Calculated properties

Within r2SCAN meta-GGA, monoclinic Co1 O5 Sr1 Te1 (C2/c, No. 15) is found to have a net magnetic moment μ of 0.38 Bohr magnetons per atom. orthorhombic C7H4FeN2O6 (Pna21, No. 33) was studied in r²SCAN+rVV10, where its net magnetic moment μ equals 0.00 Bohr magnetons per atom. rhombohedral C1 N1 Ti3 (R3m, No. 160) was studied in r²SCAN+rVV10 (remark: the magnetic order is undecided), where its net magnetic moment μ equals 0.10 Bohr magnetons per atom. monoclinic barium metavanadate (C2, No. 5) was studied in r²SCAN+U, where its net magnetic moment μ equals 0.00 Bohr magnetons per atom. Within r2SCAN meta-GGA, orthorhombic Nb1 Rh48 W15 (Fmm2, No. 42) is found to have a net magnetic moment μ of 0.00 Bohr magnetons per atom. cubic P1 Tc1 (F-43m, No. 216) was studied in HSE06+D3, where its net magnetic moment μ equals 0.00 Bohr magnetons per atom. trigonal Ni15 Si24 Zn1 (P3m1, No. 156) was studied in r2SCAN meta-GGA, where its net magnetic moment μ equals 0.00 Bohr magnetons per atom. trigonal S3 Se1 Sn1 V1 (P3m1, No. 156) was studied in r²SCAN+D3(BJ), where its net magnetic moment μ equals 0.19 Bohr magnetons per atom. Within r2SCAN meta-GGA, tetragonal Nd2 O10 V3 (I4/mmm, No. 139) (remark: 4f moments left out; the magnetic order is undecided) is found to have a net magnetic moment μ of 0.04 Bohr magnetons per atom. tetragonal Co1 Ni2 Zn4 (I4/mmm, No. 139) was studied in r2SCAN meta-GGA, where its net magnetic moment μ equals 0.00 Bohr magnetons per atom. La6RhO12 (R-3) was studied in r2SCAN meta-GGA, where its net magnetic moment μ equals 0.16 Bohr magnetons per atom. BaMnF6 (R-3m) was studied in r²SCAN+U, where its net magnetic moment μ equals 0.38 Bohr magnetons per atom. Within HSE06 hybrid DFT, rhombohedral Cu1 O3 Sc1 Zn1 (R3m, No. 160) is found to have a net magnetic moment μ of 0.00 Bohr magnetons per atom. Within HSE06 hybrid DFT, MnRhCoSi (F-43m) is found to have a net magnetic moment μ of 1.27 Bohr magnetons per atom. Sc3MnRu2 (P4/mmm) was studied in r2SCAN meta-GGA, where its net magnetic moment μ equals 0.00 Bohr magnetons per atom. Within r2SCAN meta-GGA, cubic Fe15 Re1 (Pm-3m, No. 221) is found to have a net magnetic moment μ of 2.26 Bohr magnetons per atom. Within r2SCAN meta-GGA, monoclinic O3 Rb1 Ru1 Sr1 (C2/m, No. 12) is found to have a net magnetic moment μ of 0.00 Bohr magnetons per atom. Within r2SCAN meta-GGA, tetragonal Co1 Pt5 Sc1 Sn1 (P4/mmm, No. 123) is found to have a net magnetic moment μ of 0.00 Bohr magnetons per atom. orthorhombic Ag1 Ca1 In4 (Cmcm, No. 63) was studied in DFT (PBEsol), where its net magnetic moment μ equals 0.00 Bohr magnetons per atom. Within r2SCAN meta-GGA, monoclinic Co1 Cu1 Ga1 La2 (P21/m, No. 11) is found to have a net magnetic moment μ of 0.00 Bohr magnetons per atom. Within r2SCAN meta-GGA, tetragonal Gd1 Ir1 Si3 (I4mm, No. 107) is found to have a net magnetic moment μ of 0.00 Bohr magnetons per atom. Within r²SCAN+U, Sr2CoWO6 (P-1) is found to have a net magnetic moment μ of 0.00 Bohr magnetons per atom. monoclinic Be1 Eu1 F6 K1 (P21/m, No. 11) was studied in r2SCAN meta-GGA, where its net magnetic moment μ equals 0.00 Bohr magnetons per atom. orthorhombic Al1 Th1 (Cmcm, No. 63) was studied in r2SCAN meta-GGA, where its net magnetic moment μ equals 0.00 Bohr magnetons per atom.